DFT results

r2SCAN gives CaMgAuIn in No. 36 an electrons per atom (filled shells, Au 5d) of 9.7, a band centre from the Fermi level (filled shells, Au 5d) of -5.14 eV, an electrons per atom (filled shells, In 5s) of 1.6, a band centre from the Fermi level (filled shells, In 5s) of -5.64 eV, an electrons per atom (filled shells, In 5p) of 3.2 and a band centre from the Fermi level (filled shells, In 5p) of -2.24 eV.

r2SCAN gives Cm₂Ni₂Cu in No. 71 a states at the Fermi level per eV per atom of its element (Cm 6d) of 0.63, a states at the Fermi level per eV per atom of its element (Cm 5f) of 0.076, a states at the Fermi level per eV per atom of its element (Ni 3d) of 0.33 and a states at the Fermi level per eV per atom of its element (Cu 3d) of 0.083.

r2SCAN+rVV10 predicts that C₁₈H₆Mn₃O₁₂ in No. 14 has a magnetisation of 0.15 T.

r2SCAN predicts that Y2Pd3GaGe4 in P-4m2 has a colour CIELAB (L*) of 76, a colour CIELAB (a*) of 2, a colour CIELAB (b*) of -1 and a colour CIELAB (C*) of 3.

r2SCAN+rVV10 predicts that CuGeSe₃ in No. 12 has a mean Bader basin volume (Cu) of 13.6 Å³, a mean Bader basin volume (Ge) of 15.9 Å³ and a mean Bader basin volume (Se) of 28.4 Å³.

r2SCAN gives ScHfFe₂Al₄ in No. 6 an electrons per atom (filled shells, Al 3p) of 2.4 and a band centre from the Fermi level (filled shells, Al 3p) of -3.00 eV.

r2SCAN gives LaCo2Sn2 in C2/m a volume of 21.1 Å³ per atom.

r2SCAN with HSE06 band edges gives Se vacancy in Cu2MgSiSeS3 in Cm (in the growth that favours it most) a formation energy with Fermi level at valence band top (charge +2) of 1.37 eV, a formation energy with Fermi level at valence band top (charge +1) of 2.29 eV, a formation energy with Fermi level at valence band top (charge 0) of 2.50 eV, a formation energy with Fermi level at valence band top (charge -1) of 4.51 eV, a formation energy with Fermi level at valence band top (charge -2) of 6.97 eV and a formation energy with Fermi level at valence band top (charge -3) of 9.95 eV.